| Formula | Space group | Theory | Remark | Result |
|---|---|---|---|---|
| orthorhombic RuSbAs | Pmn2_1, no. 31 | r²SCAN | - | net moment 0.00 μB/formula unit |
| Fe6PtAg | P4/mmm | vdW-DF-cx | another spin order may be lower | net magnetic moment 16.06 μB/formula unit |
| Cs3Mo2Br3Cl6 | R3m | r2SCAN+U+rVV10 | - | total spin moment per formula unit 0.00 μB |
| hexagonal Ti2Mo2ZnC3 | P6_3/mmc, no. 194 | r²SCAN | - | magnetic moment 0.00 μB per formula unit |
| Pb2VO2(SeO3)2Cl | P21 | r2SCAN+rVV10 | - | total spin moment 0.00 μB per formula unit |
| Ca2AlCrF10 | P-1 | HSE | another spin order may be lower | total magnetic moment 3.00 μB per formula unit |
| K2SrZrF8 | I4/mmm | r²SCAN | - | total magnetic moment 0.00 μB per formula unit |
| cubic YAg2In | Fm-3m, no. 225 | r2SCAN+rVV10 | - | total magnetic moment 0.00 μB per formula unit |